| Formula | Space group | Case | Functional | Mean lattice thermal conductivity κL at 300 K (BTE, machine learning potential) [W/m-K] | κL along the highest-κL direction (BTE, MLIP, 300 K) [W/m-K] | Boltzmann-transport lattice thermal conductivity κl along the poorest-conducting direction at 300 K from a machine-learned force field [W/m-K] | Lattice thermal conductivity anisotropy ratio κ_max/κ_min at 300 K (BTE, machine-learned potential) | Mean lattice contribution to the thermal conductivity at 300 K with all elements monoisotopic (Boltzmann equation, machine-learnt potential) [W/m-K] | Average phonon linewidth-to-frequency ratio at 300 K from the Boltzmann transport equation with a machine-learned interatomic potential [%] |
|---|---|---|---|---|---|---|---|---|---|
| KGaGe₂O₆ | No. 43 | temperature: 300 | Boltzmann equation in PET-MAD, on a structure that the potential relaxed and DFT didn't | 2.08 | 2.65 | 1.22 | 2.17 | 2.08 | 4.1 |
| strontium tetrafluoroberyllate (SrBeF₄) | No. 88 | temperature: 300 | Boltzmann equation in PET-MAD, on a structure that the potential relaxed and DFT didn't | 2.72 | 3.04 | 2.07 | 1.47 | 2.72 | 3.6 |
| Cu2Si2Te5 | Imm2 | temperature: 300, grain: 50 | Boltzmann equation in PET-MAD (on a structure that the potential relaxed and DFT didn't) | 5.50 | 8.10 | 4.20 | 1.93 | 5.70 | 1.1 |
| CuZnRhO₃ | No. 156 | temperature: 300 | Boltzmann equation in PET-MAD, on a structure that the potential relaxed and DFT didn't | 25.99 | 30.84 | 16.28 | 1.89 | 26.91 | 0.7 |
| CdIn₂GeN₄ | No. 121 | temperature: 300 | Boltzmann equation in PET-MAD, on a structure that the potential relaxed and DFT didn't | 33.54 | 34.63 | 31.36 | 1.10 | 35.49 | 0.5 |
| marcasite-type osmium diphosphide | - | temperature: 300 | Boltzmann equation in PET-MAD, on a structure that the potential relaxed and DFT didn't | 36.47 | 37.61 | 35.49 | 1.06 | 37.16 | 0.6 |
| Ba₂(CN₂)Br₂ | No. 12 | temperature: 300 | Boltzmann equation in PET-MAD, on a structure that the potential relaxed and DFT didn't | 2.43 | 3.18 | 2.01 | 1.58 | 2.44 | 4.0 |
| K₃Ag₃P₂ | No. 166 | temperature: 300 | Boltzmann equation in PET-MAD, on a structure that the potential relaxed and DFT didn't | 0.74 | 0.77 | 0.73 | 1.05 | 0.74 | 4.6 |